Simulation summary

DFT-r2SCAN predicts that monoclinic SrAu6Ga2 intermetallic (space group No. 12) has a nearest neighbours (Au–Ga) of 2.63 Å and a nearest neighbours (Sr–Au) of 3.34 Å.
DFT-HSE06 gives a Si-on-Hf substitution in amorphous Hf33.33O66.67 (remark: this method missed its lab check; a learned potential made the glass; only 2 of 6 sites gave a value) a standard deviation over sites of the vertical level above valence band (charge -1 to 0) of 0.56 eV.